Calculated properties

Crystal  Symmetry  Method  Result
TiScN  Pnma  PET-OMAD-S (machine-learned potential)  cell volume 165.3 Å³; number of formula units Z 4
InGaAlP3  P3m1  GFN1-xTB (tight binding)  cell volume (Z = 1) 139.3 Å³
AgRu$_{16}$Si$_{15}$  Fm-3m  r2SCAN meta-GGA  cell volume (Z = 4) 1604 Å³
6H-Ta$_2$SrBa$_3$O$_9$  -  MACE-MPA-0 (machine-learned potential)  cell volume (30 atoms) 511.1 Å³
YNa$_2$AsO$_4$  P2/m  DFT (PBEsol)  cell volume (Z = 1) 103.0 Å³
Sr2TiSnO6  I4/m  HSE06 hybrid DFT  cell volume (20 atoms) 249.7 Å³
potassium tetrafluoropalladate(II)  I4/mmm  DFT (PBE)  cell volume 252.4 Å³; number of atoms in the cell 14; volume per atom 18.03 Å³
CdSe$_2$O$_5$  C2/c  r²SCAN+rVV10  cell volume (Z = 4) 468.8 Å³; volume per atom 14.65 Å³